Computed values

Q: What does r2SCAN meta-GGA give for Nb6O [C2/m, No. 12]?
A: The avg. Bader charge (Nb) is 0.23 e and the avg. Bader charge (O) is -1.39 e.

Task: estimate the r2SCAN meta-GGA result for MnRu5Si4 [P4/mmm] (remark: not the ground state).
Answer: heat of formation -0.59 eV/atom

Q: What does r2SCAN meta-GGA give for Mg3AuBi [P21/m]?
A: The ε2^inter(3 eV) is 15 and the ε2^inter(5 eV) is 4.2.

Q: What does r²SCAN+rVV10 give for C15H11N3O3 [P-1, No. 2]?
A: The 2p orbital population per C atom (occupied states) is 2.8, the normalized first moment of the occupied C 2p projected density of states about the VBM is -4.76 eV, the 1s orbital population per H atom (occupied states) is 0.7, the normalized first moment of the occupied H 1s projected density of states about the VBM is -5.44 eV, the 2p orbital population per O atom (occupied states) is 4.5 and the normalized first moment of the occupied O 2p projected density of states about the VBM is -3.43 eV.

Q: What does r²SCAN+U+rVV10 give for CoCl2·H2O [Pna21]?
A: The average on-site plus induced spin moment μs per Co is 3 μB.

Task: estimate the r²SCAN+rVV10 result for ZrTeS2 [P2_1/m, No. 11] (T/K = 600).
Answer: 50% quantile of the κL-weighted phonon frequency distribution 49 1/cm and 90% quantile of the κL-weighted phonon frequency distribution 137 1/cm

Q: What does r²SCAN with HSE06 band edges give for the VPd2/SiGe(110) contact (remark: this method failed its lab check)?
A: The n-type Schottky barrier is 0.77 eV and the p-type Schottky barrier is 0.26 eV.

Task: estimate the r²SCAN+U+rVV10 result for CoAgNaBr4 [I-4, No. 82].
Answer: mean-field transition temperature TMF 1.4 K, θCW 1.4 K and total magnon bandwidth W_mag 0.95 meV

Task: estimate the r²SCAN+rVV10 result for In4SnS4 [Pa-3].
Answer: heat of formation -0.65 eV/atom

Task: estimate the r²SCAN and HSE06 result for Cu2SrBaO4 [Amm2, No. 38].
Answer: elastic stiffness C44 15.3 GPa, elastic stiffness C55 63.1 GPa and elastic stiffness C66 35.3 GPa

Q: What does r²SCAN+rVV10 give for C6H8FNO2 [P41]?
A: The energy above the hull (EAH) is 366 meV atom⁻¹, the cohesive energy per atom is 4.55 eV/atom and the mass per unit volume is 1.67 g/cc.

Task: estimate the r²SCAN with HSE06 band edges result for a hydrogen interstitial (H_i) in TaSmNaKO5 [P4/nmm, No. 129] (at the chemical potential limit most favorable to the defect).
Answer: formation energy with the Fermi level at midgap 0.84 eV

Q: What does r²SCAN with HSE06 band edges give for a boron substitutional on silicon (B_Si) in 4H-SiC [P6_3mc, No. 186] (Wyckoff 2b, x = 1/3, y = 2/3, z = 0.25, at the chemical potential limit most favourable to the defect)?
A: The E_form at the VBM (q = 0) is 2.79 eV and the E_form at the VBM (q = -1) is 2.94 eV.

Task: estimate the HSE06 hybrid DFT result for Al3S2 [R-3m, No. 166].
Answer: mean density of states in a window of roughly ±0.2 eV centred on EF 0.289 states/eV per atom

Q: What does r²SCAN+rVV10 give for Na2RbGe2Br7 [Imm2, No. 44]?
A: The electron effective mass is 0.22 mₑ.

Q: What does r2SCAN meta-GGA give for AlAg6Mg12 [R-3, No. 148]?
A: The plasma energy is 5.69 eV, the r.m.s. Fermi speed is 8.56 ×10⁵ m/s, the bulk resistivity × electron mean free path is 13.9 ×10⁻¹⁶ Ω m², the minimum unscreened plasma frequency is 5.57 eV, the largest principal plasma frequency is 5.92 eV and the ρ × λ (best axis) is 12.5 ×10⁻¹⁶ Ω m².

Task: estimate the HSE06 hybrid DFT result for Ti2Cs3Br9 [Cmc2_1, No. 36].
Answer: largest sphere-integrated Ti moment magnitude 0.85 μB

Q: What does HSE06 hybrid DFT give for In2CuAgSe4 [I-4, No. 82] (P = 4 GPa)?
A: The a is 5.843 Å, the unit-cell edge length c is 11.65 Å, the mass per unit volume is 5.987 g/cc, the mean nearest-neighbour distance is 2.464 Å and the ⟨d⟩ from the Se site to its 4 NNs is 2.530 Å.

Task: estimate the r2SCAN meta-GGA result for Sn3Rh4Ca2 [Cmce, No. 64].
Answer: principal EFG component Vzz at the Ca site 1.67 ×10²¹ V/m², ηQ(Ca) 0.14, abs(CQ) for Ca 1.64 MHz and frequency of the uppermost Ca NQR line 0.352 MHz

Q: What does r2SCAN meta-GGA give for GaInAu2O6 [C2/c, No. 15]?
A: The b-axis hole mass mh,b is 0.88 mₑ, the hole eff. mass (11° from [10−1]) is 6.2 mₑ and the hole eff. mass (29° from [101]) is 20 mₑ.

Task: estimate the r²SCAN+SOC result for a neutral hydrogen interstitial (H_i) in Pt3RhCa2 [R-3m, No. 166] (supercell of 24 atoms).
Answer: mean density of states in a window of roughly ±0.4 eV centred on EF 0.501 states/eV per atom

Q: What does r²SCAN+rVV10 give for the orthorhombic Gd3NbO7(100)/cubic ScNiSb(110) interface?
A: The separation work is 1.54 J m-2 and the shortest interatomic distance across the interface is 1.98 Å.

Task: estimate the r2SCAN meta-GGA result for Al12FeHf3 [P4/mmm, No. 123].
Answer: 5d orbital population per Hf atom (occupied states) 3.6, normalized first moment of the occupied Hf 5d projected density of states about EF -2.86 eV, 3d orbital population per Fe atom (occupied states) 7.0, normalized first moment of the occupied Fe 3d projected density of states about EF -2.30 eV, 3p orbital population per Al atom (occupied states) 2.1 and normalized first moment of the occupied Al 3p projected density of states about EF -4.31 eV

Q: What does r²SCAN+rVV10 give for alpha-HgS?
A: The bulk/shear modulus ratio is 1.72, the speed of longitudinal sound waves is 2.34 km s⁻¹, the sound velocity vT (shear mode) is 1.34 km s⁻¹, the average acoustic velocity is 1.49 km s⁻¹, the Debye temperature θD is 154 K and the minimum phonon thermal conductivity is 0.34 W/(m·K).
In experiments on it, the longitudinal speed of sound is 2.4 km/s (cinnabar) and the transverse speed of sound is 1.27 km/s (cinnabar). In experiments on HgS (phase not stated), the Debye temperature is 152 K (calorimetric, extrapolated to 0 K).